{"compound": "BaCu2SnSeS3", "space_group": "P1", "method": "r2SCAN and r2SCAN+rVV10", "remark": "signs depend on the cell's orientation", "Pockels coefficient r22 [pm/V]": 7.03, "Pockels coefficient r43 [pm/V]": -6.73, "Pockels coefficient r32 [pm/V]": -5.93, "Pockels coefficient r11 [pm/V]": -4.40, "Pockels coefficient r21 [pm/V]": 4.39, "Pockels coefficient r62 [pm/V]": 3.71}
{"compound": "BaIn(BF4)F2", "space_group": "P1", "method": "r²SCAN", "remark": "signs depend on the cell's orientation", "Pockels coefficient r42 [pm/V]": 0.98, "Pockels coefficient r62 [pm/V]": -0.90, "Pockels coefficient r11 [pm/V]": -0.89, "Pockels coefficient r13 [pm/V]": -0.64, "Pockels coefficient r61 [pm/V]": 0.51, "Pockels coefficient r23 [pm/V]": -0.38}